Q: What does r2SCAN+rVV10 give for CsRbSSe2Ti (C2/m, no. 12)?
A: The electron DOS effective mass is 6.7 m_0, the conduction band effective density of states Nc at 300 K is 4.3e+20 per cm³, the ΔE to next CB is 0.75 eV, the hole effective mass is 5.6 m_0, the hole density-of-states effective mass is 8.2 m_0 and the valence-band effective DOS at 300 K is 5.9e+20 per cm³.

Task: estimate the r²SCAN result for O3PbZr (P21/c, no. 14) (at 300 K).
Answer: κL ∥ a (within one 100 nm grain) 1.8 W/mK, κL ∥ b (within one 100 nm grain) 2.4 W/mK and c-axis lattice thermal conductivity of a single 100 nm grain 2.2 W/mK

Task: estimate the r2SCAN+U result for CaCoO12P4 (C2/c, no. 15).
Answer: magnetization M 0.00 μB/atom

Task: estimate the r2SCAN shifted to the HSE06 gap result for AsBrO4Th (C2/m, no. 12).
Answer: n∞ 1.88, electronic contribution to the dielectric constant 3.55, n(589 nm) 1.92, birefringence in the long-wavelength limit 0.142, birefringence Δn at 589 nm 0.157 and Abbe coefficient 37

Q: What does r2SCAN+rVV10 give for an AgCl(110)/Y2O3(110) junction?
A: The W_sep is 1.31 J/m^2, the shortest nearest-neighbor distance across the interface is 2.18 Å and the interfacial dipole shift is 2.47 eV.

Task: estimate the r²SCAN result for SrPd4AlSn2 (R-3m).
Answer: plasma frequency ωp 5.55 eV, Fermi velocity vF (rms) 7.65 ×10⁵ m/s, ρλ 12.9 ×10⁻¹⁶ Ω m², ωp,min 3.69 eV, ħω_p (max) 6.27 eV and electrical resistivity times electron mean free path (ρ·λ) for transport along the best axis 10.6 ×10⁻¹⁶ Ω m²

Task: estimate the r2SCAN+rVV10 result for Ba4Hf3S10 (I4/mmm).
Answer: conduction-band effective mass parallel to the ab plane 0.19 m_0

Q: What does GGA-PBEsol give for ZrPd5Ga (P4/mmm) (+1% uniaxial strain along [001])?
A: The volume is 15.8 Å^3/atom.

Q: What does HSE06 + SOC give for electrons in Zn2TaN3 (Cmc21)?
A: The maximum power factor divided by relaxation time at 300 K is 5.7 ×10¹⁰ W/(m K² s), the maximum power factor divided by relaxation time at 600 K is 19 ×10¹⁰ W/(m K² s) and the maximum power factor divided by relaxation time at 900 K is 34 ×10¹⁰ W/(m K² s).

Q: What does r²SCAN give for Cu3Ag5 (P4mm)?
A: The intensity reflection coefficient at 450 nm is 62 %, the intensity reflection coefficient at 550 nm is 79 %, the intensity reflection coefficient at 633 nm is 90 % and the intensity reflection coefficient at 650 nm is 91 %.

Task: estimate the r²SCAN result for TiP-type AsHf (P63/mmc, no. 194).
Answer: density of states at the Fermi energy 0.29 per eV per atom

Task: estimate the r2SCAN+U, scaled to measurement result for Al2Ca3O6 (R3, no. 146).
Answer: Mn²⁺ emission energy (r2SCAN+U) 1.72 eV